{"formula": "Rh3MnNb2", "sg": "No. 65", "xc": "r2SCAN with spin–orbit coupling", "hardness parameter κ": 1.66, "theoretical (BH)_max [kJ/m³]": 14, "total spin magnetisation (μ₀M_spin) [T]": 0.27}